Computed values

Crystal, Space group, Case, Theory, Remark, Result
tetragonal ZnLa2BaO5, "I4/mcm, #140", K incorporated on the Ba sublattice, r2SCAN with HSE06 band edges, -, number of unpaired electrons (q = +1) 0.00; number of unpaired electrons (q = 0) 1; number of unpaired electrons (q = -1) 0.00
tetragonal AlCuBr4, "P-42c, #112", Se incorporated on the Br sublattice, r2SCAN+rVV10 with HSE06 band edges, further charges may be stable, number of unpaired electrons (q = 0) 1; number of unpaired electrons (q = -1) 0.00
triclinic V2Bi4O11, "P-1, #2", "O vacancy, 2i site at (0.44, 0.81, 0.14)", r2SCAN with HSE06 band edges, further charges may be stable, number of unpaired electrons (q = +2) 0.00; number of unpaired electrons (q = +1) 1
monoclinic V3AlO9, "C2/c, #15", "antisite Al on the vanadium sublattice, site multiplicity 4, Wyckoff letter e, coordinates 0 0.49 0.25", r2SCAN with HSE06 band edges, further charges may be stable, number of unpaired electrons (q = +1) 1; number of unpaired electrons (q = -1) 1; number of unpaired electrons (q = -2) 0.00
CsOH·3H2O, P21/c, interstitial Cu, r2SCAN+rVV10 with HSE06 band edges, further charges may be stable, number of unpaired electrons (q = +3) 0.00; number of unpaired electrons (q = +2) 1; number of unpaired electrons (q = +1) 0.00; number of unpaired electrons (q = -1) 0.00
orthorhombic Sr2PO3N, "Pnma, #62", interstitial O, r2SCAN with HSE06 band edges, -, number of unpaired electrons (q = +1) 1; number of unpaired electrons (q = 0) 0.00; number of unpaired electrons (q = -2) 0.00
tetragonal TaLuO4, "I4_1/a, #88", antisite Ta on the Lu sublattice, r2SCAN with HSE06 band edges, further charges may be stable, number of unpaired electrons (q = +2) 0.00; number of unpaired electrons (q = +1) 1; number of unpaired electrons (q = 0) 2
wurtz-stannite CdAg2SiS4, -, "S vacancy, site 2a: 0 0.39 0.87", r2SCAN with HSE06 band edges, -, number of unpaired electrons (q = +2) 0.00; number of unpaired electrons (q = 0) 0.00; number of unpaired electrons (q = -1) 1; number of unpaired electrons (q = -2) 0.00
monoclinic FePS, "P2_1/c, #14", Br incorporated on the S sublattice, r2SCAN with HSE06 band edges, -, number of unpaired electrons (q = +1) 0.00; number of unpaired electrons (q = 0) 1
tetragonal SnTiO4, "I4_1md, #109", "F incorporated on the O sublattice, at (0, 0.2, 0.24) on the 8b Wyckoff position", r2SCAN with HSE06 band edges, further charges may be stable, number of unpaired electrons (q = +1) 0.00; number of unpaired electrons (q = 0) 1
cubic In2ZnS4, "Fd-3m, #227", antisite S on the Zn sublattice, r2SCAN with HSE06 band edges, further charges may be stable, number of unpaired electrons (q = +2) 0.00; number of unpaired electrons (q = +1) 1; number of unpaired electrons (q = 0) 0.00; number of unpaired electrons (q = -1) 1; number of unpaired electrons (q = -2) 0.00
Ge(SO3)2, P21/c, "F on O's site, site 4e at 0.3 0.72 0.59", r2SCAN with HSE06 band edges, -, number of unpaired electrons (q = +1) 0.00; number of unpaired electrons (q = 0) 1; number of unpaired electrons (q = -1) 0.00